With PBE0, we obtain for oxygen replacing fluorine paired with oxygen replacing fluorine in CaF2 in Fm-3m a binding energy Eb (positive if bound) for (O_F-O_F)^{0} from O_F^{0} + O_F^{0} of 1.59 eV and a binding energy Eb (positive if bound) for (O_F-O_F)^{2-} from O_F^{-} + O_F^{-} of -0.68 eV.
With HSE06 hybrid DFT, we obtain for magnesium replacing hafnium paired with silicon replacing hafnium in monoclinic HfO2 in P2_1/c (remark: the host may rearrange around Mg_Hf–Si_Hf(0)) a binding energy Eb (positive if bound) for (Mg_Hf-Si_Hf)^{0} from Mg_Hf^{0} + Si_Hf^{0} of 1.21 eV.
Calculations on sulfur replacing oxygen paired with an interstitial copper atom in alpha-quartz SiO2 with HSE06 hybrid DFT yield a binding energy Eb (positive if bound) for (S_O-Cu_i)^{+} from S_O^{0} + Cu_i^{+} of 0.51 eV.
Calculations on fluorine replacing sulfur paired with rhenium replacing molybdenum in molybdenite (MoS2) in P6_3/mmc with HSE06 hybrid DFT (remark: the donor level of Re_Mo is probably too deep) yield a binding energy Eb (positive if bound) for (F_S-Re_Mo)^{+} from F_S^{0} + Re_Mo^{+} of 0.06 eV, a binding energy Eb (positive if bound) for (F_S-Re_Mo)^{0} from F_S^{0} + Re_Mo^{0} of 0.73 eV and a binding energy Eb (positive if bound) for (F_S-Re_Mo)^{-} from F_S^{-} + Re_Mo^{0} of 0.70 eV.
With r2SCAN meta-GGA, we obtain for nitrogen replacing oxygen paired with niobium replacing tin in rutile SnO2 a binding energy Eb (positive if bound) for (N_O-Nb_Sn)^{+} from N_O^{0} + Nb_Sn^{+} of -0.15 eV and a binding energy Eb (positive if bound) for (N_O-Nb_Sn)^{0} from N_O^{-} + Nb_Sn^{+} of 0.94 eV.
Calculations on P on Te's site next to a vacancy of Zn in ZnTe in F-43m with HSE06 hybrid DFT (remark: the host may rearrange around P_Te–v_Zn(+1); P_Te–v_Zn can rearrange into a lower defect) yield a binding energy Eb (positive if bound) for (P_Te-V_Zn)^{+} from P_Te^{-} + V_Zn^{0} + 2 h⁺ of 1.07 eV.
With HSE06 hybrid DFT, we obtain for Mg on Hf's site next to Y on Zr's site in HfZrO4 in Pc (an ordered alloy) (remark: the host may rearrange around Mg_Hf(0)) a binding energy Eb (positive if bound) for (Mg_Hf-Y_Zr)^{-} from Mg_Hf^{0} + Y_Zr^{-} of 0.35 eV.
Calculations on a vacancy of O next to a vacancy of Si in Si2N2O in Cmc21 with r2SCAN meta-GGA (remark: v_O–v_Si(-3) may not be converged; v_Si(-3) may not be converged; v_Si can rearrange into a lower defect) yield a binding energy Eb (positive if bound) for (V_O-V_Si)^{3-} from V_O^{0} + V_Si^{3-} of 2.44 eV.